Calculated properties

orthorhombic Mg2TaN3 (Cmce) | r2SCAN meta-GGA | unit cell volume (48 atoms) 606.8 Å³
CuAgHgGeS4 (I-4) | HSE12s | conventional cell volume (16 atoms) 347.4 Å³
Na2LiBO3 (P21/m) | r2SCAN meta-GGA | unit cell volume (Z = 2) 190.5 Å³
MnFePt6 (P4/mmm) | DFT (PBE) | unit cell volume (Z = 1) 120.3 Å³ | volume per atom 15.04 Å³